Q: What does HSE give for cubic CaTiO3 (space group Pm-3m)?
A: The volume of the conventional unit cell is 56.74 Å³ and the number of atoms in the cell is 5.

Q: What does r²SCAN give for RbCdSbF6 (space group P3)?
A: The volume of the conventional unit cell is 152.7 Å³ and the number of formula units Z is 1.

Q: What does PET-OMat-S (machine-learned potential) give for InBAlN3 (space group P3m1)?
A: The volume of the conventional unit cell (12 atoms) is 129.6 Å³.

Q: What does r2SCANh give for chromium(II,III) oxide (space group I41/amd)?
A: The volume of the conventional unit cell is 287.8 Å³ and the number of formula units Z is 4.